{"formula": "Br₁₂Pu₇Se", "sg": "R3̄, #148", "xc": "r2SCAN+U", "nearest-neighbour bond length d(Pu–Se) [angstrom]": 2.95, "nearest-neighbour bond length d(Pu–Br) [angstrom]": 2.98}
{"formula": "V2Ni9Ga", "sg": "P4/mmm", "xc": "r2SCAN", "nearest-neighbour bond length d(V–Ni) [angstrom]": 2.44, "nearest-neighbour spacing d(Ni–Ni) [angstrom]": 2.47, "nearest-neighbour bond length d(Ni–Ga) [angstrom]": 2.49}
{"formula": "Ba5Re3O15Cl", "sg": "P63cm", "xc": "r2SCAN", "nearest-neighbour bond length d(Re–O) [angstrom]": 1.74, "nearest-neighbour bond length d(Ba–O) [angstrom]": 2.72, "nearest-neighbour bond length d(Ba–Cl) [angstrom]": 3.35}
{"formula": "Cl₃H₃NSc", "sg": "P1̄, #2", "xc": "r2SCAN+rVV10", "nearest-neighbour bond length d(N–H) [angstrom]": 1.02, "nearest-neighbour bond length d(Sc–N) [angstrom]": 2.23, "nearest-neighbour bond length d(H–Cl) [angstrom]": 2.33, "nearest-neighbour bond length d(Sc–Cl) [angstrom]": 2.39}
{"formula": "Y8IrGa2", "sg": "C2/m", "xc": "r2SCAN", "nearest-neighbour bond length d(Y–Ir) [angstrom]": 2.92, "nearest-neighbour bond length d(Y–Ga) [angstrom]": 2.96}
{"formula": "ClCsF₆", "sg": "R3̄m, #166", "xc": "r2SCAN", "nearest-neighbour bond length d(Cl–F) [angstrom]": 1.80, "nearest-neighbour bond length d(Cs–F) [angstrom]": 3.23}
{"formula": "MgMn5Ti(PO4)6", "sg": "P1", "xc": "r2SCAN+U", "nearest-neighbour bond length d(P–O) [angstrom]": 1.50, "nearest-neighbour bond length d(Ti–O) [angstrom]": 1.85, "nearest-neighbour bond length d(Mn–O) [angstrom]": 1.88, "nearest-neighbour bond length d(Mg–O) [angstrom]": 2.00}
{"formula": "Ge₃HoNi₅", "sg": "Pnma, #62", "xc": "r2SCAN", "nearest-neighbour bond length d(Ni–Ge) [angstrom]": 2.30, "nearest-neighbour bond length d(Ho–Ge) [angstrom]": 2.94}
{"formula": "AgAu₄MgZn₂", "sg": "R3̄m, #166", "xc": "r2SCAN", "nearest-neighbour bond length d(Mg–Au) [angstrom]": 2.71, "nearest-neighbour bond length d(Au–Zn) [angstrom]": 2.75, "nearest-neighbour bond length d(Ag–Au) [angstrom]": 2.80}
{"formula": "BiF₁₁Pd₂", "sg": "I4/mcm, #140", "xc": "r2SCAN", "nearest-neighbour bond length d(Pd–F) [angstrom]": 1.83, "nearest-neighbour bond length d(Bi–F) [angstrom]": 2.35}
{"formula": "S₂Ti", "sg": "P6₃/mmc, #194", "xc": "r2SCAN+rVV10", "nearest-neighbour bond length d(Ti–S) [angstrom]": 2.42}
{"formula": "AlKO₆Ti₂", "sg": "C2/c, #15", "xc": "r2SCAN", "nearest-neighbour bond length d(Al–O) [angstrom]": 1.75, "nearest-neighbour bond length d(Ti–O) [angstrom]": 1.79, "nearest-neighbour bond length d(K–O) [angstrom]": 2.71}
{"formula": "NaInSnS4", "sg": "I-4", "xc": "r2SCAN+rVV10", "nearest-neighbour bond length d(Sn–S) [angstrom]": 2.40, "nearest-neighbour bond length d(In–S) [angstrom]": 2.47, "nearest-neighbour bond length d(Na–S) [angstrom]": 2.82}
{"formula": "Pt₂Y₃", "sg": "P4/mbm, #127", "xc": "r2SCAN", "nearest-neighbour bond length d(Y–Pt) [angstrom]": 2.97}
{"formula": "BaCuMg₂", "sg": "Cmcm, #63", "xc": "r2SCAN", "nearest-neighbour bond length d(Mg–Cu) [angstrom]": 2.81, "nearest-neighbour bond length d(Ba–Cu) [angstrom]": 3.24}
{"formula": "La2Pt4ZnSi3", "sg": "P-4m2", "xc": "r2SCAN", "nearest-neighbour bond length d(Pt–Si) [angstrom]": 2.42, "nearest-neighbour bond length d(Pt–Zn) [angstrom]": 2.52, "nearest-neighbour bond length d(La–Pt) [angstrom]": 3.25}